## ordered Au₂AgZn₀.₅Cd₀.₅ (space group I4/mmm, tetragonal), +3% uniaxial strain along [110]
DFT (PBEsol) results
remark: without LO-TO splitting
highest-frequency Γ mode without LO–TO splitting: 165 cm-1

## C₂Mg (space group P4₂/mnm, tetragonal), hole-type charge carriers
r2SCAN with spin–orbit coupling results
Seebeck coefficient at 300 K and a carrier concentration of 1e+18 cm⁻³: 682 uV/K
Seebeck coefficient at 300 K and a carrier concentration of 1e+19 cm⁻³: 485 uV/K
Seebeck coefficient at 300 K and a carrier concentration of 1e+20 cm⁻³: 293 uV/K
Seebeck coefficient at 300 K and a carrier concentration of 1e+21 cm⁻³: 141 uV/K

## AsIn₂S (space group P4/mmm, tetragonal)
DFT (r2SCAN) results
rigidity modulus: 41 GPa
Young's modulus: 103 GPa

## BeCrCsS₃ (space group Cmcm, orthorhombic)
DFT (r2SCAN) results
unsigned quadrupole coupling constant (QCC) of Be: 0.330 MHz
frequency of the uppermost Be NQR line: 0.170 MHz
EFG tensor eigenvalue V_zz for Cr: 3.49 ×10²¹ V/m²
electric field gradient asymmetry η at the chromium nucleus: 0.32
unsigned quadrupole coupling constant (QCC) of Cr: 12.7 MHz
frequency of the uppermost Cr NQR line: 6.44 MHz

## ErAuSn(110) (F4̄3m)/YNiSb(110) (F4̄3m) interface
r2SCAN+rVV10 with HSE06 band edges results
remark: 4f levels left out
valence band offset (ErAuSn relative to YNiSb): 0.537 eV
conduction band offset (ErAuSn relative to YNiSb): 0.163 eV

## Al₄CuPt₃Sr₂ (space group P4̄m2, tetragonal)
DFT (r2SCAN) results
unscreened free-electron (Drude) plasma energy: 4.66 eV
smallest principal value of unscreened ħω_p: 3.45 eV
lowest volume plasmon energy E_p: 13.71 eV
plasmonic figure of merit −ε′/ε″ at 633 nm: 0.85
solar absorptivity of the opaque material: 30 %
visible light transmission (VLT) through a 10 nm film: 33 %

## Ag₃Au₂Mg (space group Cmmm, orthorhombic)
DFT (r2SCAN) results
silver 4d density of states at the Fermi energy per eV per silver atom: 0.042
gold 5d density of states at the Fermi energy per eV per gold atom: 0.059

## PSb₄Se₇ (space group P3̄m1, trigonal)
rev-vdW-DF2 results
formation enthalpy: -0.14 eV/atom

## AlZrBr7 (space group Pc)
r2SCAN+rVV10 results
Al 3p orbital occupancy per atom: 1.5
Zr 4d orbital occupancy per atom: 2.5
Br 4p orbital occupancy per atom: 5.3
normalized first moment of the occupied Br 4p projected density of states about the VBM: -1.45 eV

## CuIrZn₂ (space group Cmmm, orthorhombic)
DFT (r2SCAN) results
unsigned quadrupole coupling constant (QCC) of Zn: 20.0 MHz
frequency of the uppermost Zn NQR line: 5.45 MHz

## BiCrHfO6 (space group P42nm)
r2SCAN+U shifted to the HSE06 gap results
ordinary refractive index at 589 nm: 2.29
refractive index at 589 nm for light polarized along c: 2.51

## Al₂In₅Sb₇ (space group R3m, rhombohedral)
DFT (LDA) results
remark: doubtful: it includes the strain energy of another functional's geometry
formation enthalpy: -0.09 eV/atom